{"compound": "CaF2", "space_group": "Fm-3m", "experiment": "bulk modulus = 83 GPa (fluorite)", "method": "PBEsol, Reuss's bound at 300 K, on the crystal relaxed again in that", "bulk modulus [GPa]": 79}
{"compound": "ZnSn₂O₅", "space_group": "Cmcm, #63", "method": "DFT (r2SCAN)", "volume [Å³ per atom]": 13.1}
{"compound": "FrLiNd₂O₄", "space_group": "Cmcm, #63", "method": "hybrid DFT (HSE06)", "remark": "4f levels left out", "calculated E_g^dir [eV]": 4.55, "calculated band gap including spin-orbit coupling [eV]": 4.48, "calculated E_g^dir (with SOC) [eV]": 4.54}
{"compound": "Dy₆CoTe₂", "space_group": "Amm2, #38", "method": "DFT (r2SCAN)", "remark": "4f moments left out", "total magnetic moment per atom [μ_B/atom]": 0.00}
{"compound": "AuGeS", "space_group": "Pmn21", "method": "DFT (r2SCAN)", "E_f [eV/atom]": -0.13}
{"compound": "α-Al₂O₃", "system": "S_O center, Δμ at the growth limit of lowest defect ΔH_f", "method": "r2SCAN with HSE06 band edges", "remark": "further charges may be stable", "defect formation energy at mid-gap [eV]": 3.58}
{"compound": "Ag₂InBSe₄", "space_group": "I-4, #82", "method": "DFT (r2SCAN)", "in-plane electron effective mass m*_ab [m₀]": 0.13, "m_e* along c [m₀]": 0.12}
{"compound": "Sr₃LaFe₄O₁₂", "space_group": "Im-3m, #229", "method": "r2SCAN+U", "Fe quadrupolar asymmetry parameter η_Q": 0.00, "electric field gradient V_zz at O [×10²¹ V/m²]": 10.2, "O quadrupolar asymmetry parameter η_Q": 0.12, "O NQCC (absolute value) [MHz]": 6.30, "maximum oxygen nuclear quadrupole resonance (NQR) frequency [MHz]": 1.88}
{"compound": "Ti₆Mn₂₃", "space_group": "Fm-3m, #225", "method": "DFT (r2SCAN)", "maximum atomic magnetic moment μ_max [Bohr magnetons]": 3.39, "J_s [T]": 0.75, "magnitude of the spin polarization at the Fermi level [%]": 19}
{"compound": "CsRb₂BiF₆", "space_group": "R3, #146", "system": "+0.5% (0001) biaxial strain", "method": "DFT (r2SCAN)", "lowest optical phonon frequency at Γ (imaginary shown as negative) [cm^-1]": 62.31, "direction-averaged optical dielectric constant": 2.176, "direction-averaged n(0)": 1.475, "birefringence n_∥ − n_⊥ relative to the optic axis": -0.017}
{"compound": "C₉H₂₁ClF₃N₃Si", "space_group": "R3c, #161", "method": "r2SCAN+rVV10", "electron effective mass m* [m₀]": 2.10}
{"compound": "Mg3AsN", "space_group": "P4/mbm", "method": "r2SCAN shifted to the HSE06 gap", "calculated onset energy in excess of the band gap E_g [eV]": 0.05, "direct absorption onset at α = 10 μm⁻¹ [eV]": 2.76, "direct contribution to the absorption coefficient at 589 nm [per μm]": 0.00, "η_max of an ideal 0.5 μm thick solar cell (direct transitions only) [%]": 16.3}
{"compound": "FeSb₂", "space_group": "Pnnm, #58", "method": "DFT (r2SCAN)", "J_s [T]": 0.076, "Fermi-level spin polarization [%]": 21}
{"compound": "YAuAl", "space_group": "P-6m2, #187", "method": "DFT (r2SCAN)", "electron occupation of the 4d subshell per yttrium atom": 2.1, "E_F-referenced center of mass of the occupied Y 4d partial DOS [eV]": -2.46, "electron occupation of the 5d subshell per gold atom": 9.5, "E_F-referenced center of mass of the occupied Au 5d partial DOS [eV]": -5.19, "electron occupation of the 3p subshell per aluminum atom": 2.5, "E_F-referenced center of mass of the occupied Al 3p partial DOS [eV]": -2.43}
{"compound": "Ba₂GeP₂", "space_group": "P2₁/c, #14", "method": "r2SCAN with spin–orbit coupling", "hole-band spin splitting [meV]": 0.00, "valence-band spin-splitting coefficient α [eV Å]": 0.00, "conduction-electron spin splitting [meV]": 0.00, "SOC-induced spin-splitting parameter α (conduction band) [eV Å]": 0.00}
{"compound": "ThAgPO", "space_group": "P4/nmm, #129", "method": "r2SCAN with spin–orbit coupling", "remark": "The undoped crystal's own electrons and holes change the coefficient by 10 μV/K or more up to 10¹⁸ per cm³ at 300 K, up to 10¹⁹ at 600 K and up to 10¹⁹ at 900 K, and the second set's often at heavier doping and lower temperature too. Those values hang on the gap, and on giving electrons and holes the same relaxation time. r2SCAN usually makes a gap too narrow. HSE06 gives these bands a gap of 0.30 eV", "intrinsic σ/τ at room temperature [×10¹⁸ per Ω m s]": 0.14, "intrinsic σ/τ at 600 K [×10¹⁸ per Ω m s]": 0.84, "intrinsic σ/τ at 900 K [×10¹⁸ per Ω m s]": 2.0}
{"compound": "Ta2Co3Al", "space_group": "Cmmm", "method": "MACE-MPA-0 (machine-learned potential)", "lowest optical phonon frequency at Γ (imaginary shown as negative) [cm^-1]": 51.94}
{"compound": "2H-BaMnO₃(11-20) surface", "space_group": "P6₃/mmc, #194", "system": "terminated by O over BaMnO", "method": "r2SCAN+U", "outward relaxation of surface O atoms relative to the slab center [Å]": -0.16}
{"compound": "Mo₅RuIrAl", "space_group": "Pmm2, #25", "system": "v_Mo⁰ center (site 1 of 3), 32-site supercell", "method": "r2SCAN+SOC", "mean density of states in a window of roughly ±0.4 eV centred on E_F [states/eV per atom]": 0.725}
{"compound": "V₂IrC", "space_group": "R3m, #160", "system": "uniaxial strain ε = -0.5% along [11-20]", "method": "PET-OMat-S (machine-learned potential)", "lowest optical phonon frequency at Γ (imaginary shown as negative) [cm^-1]": 121.2}
{"compound": "SrZn₃Ga₂", "space_group": "C2/m, #12", "method": "DFT (r2SCAN)", "avg. Bader vol. (Sr) [Å^3]": 19.9, "avg. Bader vol. (Zn) [Å^3]": 17.3, "avg. Bader vol. (Ga) [Å^3]": 22.7}
{"compound": "SrAgAl₆", "space_group": "P4/mmm, #123", "method": "PET-OMat-S (machine-learned potential)", "bulk modulus [GPa]": 58}
{"compound": "Sr₂Pt₄Ga₃Sb", "space_group": "P-4m2, #115", "method": "DFT (r2SCAN)", "density of states at the Fermi level [per eV per atom]": 0.36}
{"compound": "Ba2Ta2O7", "space_group": "Cmcm", "method": "Slack's formula on r2SCAN's elastic constants", "lattice thermal conductivity at room temperature from the Slack model [W/mK]": 6.1}